Computed values

Crystal	Space group	Case	Theory	Result
Rb3LiPtO4	C2/c	-	HSE06	theoretical Eg^dir 1.53 eV
Cu3(P2O7)2	P21/c	-	r2SCAN	density of electronic states at εF 0.12 per eV per atom
BaMgSn	Pnma	at 600 K	r2SCAN	cutoff frequency for 50% of the phonon heat transport in 100 nm grains 46 cm-1; cutoff frequency for 90% of the phonon heat transport in 100 nm grains 80 cm-1
Sc5P4S	I4/m	-	r2SCAN	Im ε_inter at ħω = 3 eV 11; Im ε_inter at ħω = 5 eV 9.0
B5PAs3Sb	R3m	-	PBEsol	ΔEf 0.03 eV atom⁻¹
LiZn2GaS4	I-42m	P = 5 GPa	r2SCAN	lowest zone-center optical phonon frequency (negative if imaginary) 99.63 cm-1; mean clamped-ion dielectric constant 5.088; isotropically averaged refractive index n(λ → ∞) 2.256; optical anisotropy Δn (ne − no) 0.022
Mg5Ga	Cmmm	-	r2SCAN	resistivity–mean free path product along the worst axis 10.2 ×10⁻¹⁶ Ω m²
Rb2NbCl6	Fm-3m	-	r2SCAN+rVV10	band gap pressure coefficient -56.0 meV/GPa; theoretical volume deformation potential of the band gap aV 1.03 eV; theoretical derivative of the smallest direct gap with respect to ln V 0.32 eV; d ln μ/d ln V of the magnetic moment μ 0.04; bulk modulus B 18.5 GPa
Ag3SbSe3	R-3	-	HSE06	theoretical largest energy gap near the Fermi level 0.995 eV; theoretical ε(lowest unoccupied) − ε(highest occupied) 0.995 eV
MnCr2HfS6	R3	-	r2SCAN+SOC	hafnium orbital moment m_orb for S ∥ a -0.004 μ_B
MnRh	Pm-3m	(110) face, MnRh termination above MnRh	r2SCAN	work function φ 4.57 eV
Ti4MoNi3	Cmmm	-	r2SCAN	volume 14.0 A^3/atom
cubic LiRhO2	-	-	HSE06	theoretical Eg^dir 3.37 eV; theoretical band gap with SOC 3.37 eV
FeCoIrZn	F-43m	-	r2SCAN	Zn 3d orbital occupancy per atom 9.9; band center ε_3d − EF of occupied Zn states -7.12 eV
1T-PtS2	P-3m1	-	HSE06+SOC	undoped Seebeck coefficient at 600 K in the density-of-states scattering model -495 μV K⁻¹; undoped Seebeck coefficient at 900 K in the density-of-states scattering model -156 μV K⁻¹
PrZn2Al2	I4/mmm	-	r2SCAN	plasma energy ħω_p 4.9 eV; RMS Fermi speed 0.79 ×10⁶ m/s; N(EF) for both spins 0.28 per eV per atom; EPC constant λ 0.27; transport e-ph coupling strength (λtr) 0.28; phonon energy at which the cumulative transport electron-phonon coupling reaches half its total 15 meV